Computed values

C12H12CdO6 (No. 15)
functional: r2SCAN+rVV10 shifted to the HSE06 gap
long-wavelength limit of the optical refractive index n∞: 1.91
electronic contribution to the dielectric constant: 3.65
refractive index at a wavelength of 589 nm: 2.08
long-wavelength Δn: 0.222
birefringence (λ = 589 nm): 0.423
Abbe no.: 5.1

alpha-potassium hydrogen fluoride (No. 140)
functional: r2SCAN shifted to the HSE06 gap
long-wavelength limit of the optical refractive index n∞: 1.37
electronic contribution to the dielectric constant: 1.88
refractive index at a wavelength of 589 nm: 1.37
long-wavelength Δn: 0.020
birefringence (λ = 589 nm): 0.020
Abbe no.: 130
expt.: refractive index = 1.327 (at 589 nm, least principal value)